Computed values

- PtAg$_{2}$Au$_{2}$ intermetallic in No. 2: r2SCAN theoretical band gap 0.00 eV
- B5 K3 O10 Zn1 in P21/c, monoclinic: r2SCAN theoretical band gap 4.86 eV
- Pb0.733La0.267Te in Fm-3m, random alloy: HSE06 (remark: The cell didn't keep the structure that is given, since its atoms moved up to 1.1 Å from their sites, so its values are those of a distorted form) theoretical band gap 0.21 eV
- Sc$_{5}$Mg$_{2}$Ir$_{2}$Au intermetallic in No. 127: r2SCAN theoretical band gap 0.00 eV
- TaZrCN in No. 186: r²SCAN+SOC theoretical band gap 0.00 eV
- C$_{11}$H$_{10}$BrNO$_{2}$ in No. 4: HSE06 theoretical band gap 3.91 eV
- Ge$_{2}$ZnO$_{2}$Cl$_{2}$ in No. 12: DD-r²SCANH theoretical band gap 4.05 eV
- hafnium tin titanium sulfide HfSn$_{2}$TiS$_{8}$ in No. 12, biaxial ε$_{∥}$ = +2.4%, (001) plane: HSE06 theoretical band gap 0.79 eV
- HfPt in Cmcm, on the lattice of TiPt: r2SCAN (remark: doubtful: it relaxed to a cell whose proportions differ from the given one's by over 8%) theoretical band gap 0.00 eV
- hillite (Ca$_{2}$Zn(PO$_{4}$)$_{2}$·2H$_{2}$O): HSE06 theoretical band gap 6.85 eV
- copper vanadium oxide CuVO$_{3}$ in No. 8, (010) slab, 9.4 Å slab: LDA theoretical band gap 0.20 eV
- corundum-type Rh$_{2}$O$_{3}$: r2SCAN theoretical band gap 0.97 eV; vs experiment: optical gap 1.22 eV (Rh2O3-I, corundum, indirect, weak transition near 830 nm, reflectance)
- Ga$_{4}$NP$_{3}$ in No. 115: WC theoretical band gap 0.45 eV
- SrCaLa$_{2}$Cu intermetallic in No. 123: PBEsol theoretical band gap 0.00 eV
- rubidium manganese scandium telluride RbMnScTe$_{3}$ in No. 63: r²SCAN+rVV10 theoretical band gap 1.33 eV
- Na2EuZnSb2 in Pmc21: HSE06 theoretical band gap 0.26 eV